{"formula": "BaSrTe₂", "sg": "Fm-3m", "xc": "PBE", "unit cell volume [Å³]": 578.1, "number of formula units Z": 4}
{"formula": "In4As3N", "sg": "P-43m", "xc": "PBE", "unit cell volume (8 atoms) [Å³]": 205.2, "volume per atom [Å³]": 25.64}